First-principles data

CaZrGa2Si2 (No. 44) / PBE / conventional cell volume 229.1 Å³ / number of formula units Z 2
AgCmS2 (No. 14) / r²SCAN / cell volume V 341.4 Å³ / number of atoms in the cell 16
PbIn2O5 (Pnma) / HSE06 / unit cell volume 430.1 Å³ / number of formula units Z 4
ZrGaGe2 (I4/mmm) / r²SCAN / conventional cell volume 142.2 Å³ / number of atoms in the cell 8
Sc7Ge2N10 (No. 164) / r²SCAN / unit cell volume (19 atoms) 219.1 Å³
NaICl2 (No. 194) / WC / unit cell volume (Z = 2) 261.0 Å³
MoRuSi (No. 216) / PBEsol / unit cell volume 190.0 Å³ / number of atoms in the cell 12
Cu2PbO2 (C2/c) / MACE-MPA-0 (machine-learned potential) / unit cell volume (20 atoms) 313.0 Å³ / volume per atom 15.65 Å³
epsilon-tantalum mononitride (No. 189) / PBEsol / volume of the conventional unit cell (6 atoms) 67.44 Å³ / volume per atom 11.24 Å³
In5As4Sb (No. 82) / PBEsol / unit cell volume 587.7 Å³ / number of formula units Z 2
Mg3Pt5 (No. 65) / r²SCAN / cell volume 245.4 Å³ / number of formula units Z 2
Cu11V6O26 (No. 2) / r2SCAN+U+rVV10 / cell volume (43 atoms) 482.5 Å³ / volume per atom 11.22 Å³